DFT results

SrCu2Ga3 [Cmcm] was studied in DFT-r2SCAN, where its volume of the conventional unit cell equals 428.4 Å³, its number of formula units Z equals 4 and its volume per atom equals 17.85 Å³. Within DFT-r2SCAN, Ba2Cu2TeSF2 [P4mm] is found to have a volume of the conventional unit cell (Z = 1) of 168.5 Å³. tetragonal Ir3 Pt1 [P4/mmm, #123] was studied in DFT-PBEsol, where its volume of the conventional unit cell (4 atoms) equals 57.20 Å³. Within DFT (LDA), tetragonal Ca1 Ga2 Pd1 Zn1 [I-4m2, #119] is found to have a volume of the conventional unit cell (10 atoms) of 177.4 Å³ and a volume per atom of 17.74 Å³. Within DFT-r2SCAN, CaLaGa3 [Cmcm] is found to have a volume of the conventional unit cell (20 atoms) of 498.4 Å³. Within BLYP, rhombohedral Ir1 K1 Se2 [R3m, #160] is found to have a volume of the conventional unit cell (hexagonal axes, 12 atoms) of 301.6 Å³. orthorhombic Cs4 Ge3 S3 [Fmm2, #42] was studied in DFT-r2SCAN, where its volume of the conventional unit cell (40 atoms) equals 1477 Å³. tetragonal Ce2 Ho3 O16 Pa3 [P-4m2, #115] was studied in DFT-HSE06, where its volume of the conventional unit cell (24 atoms) equals 306.0 Å³ and its volume per atom equals 12.75 Å³.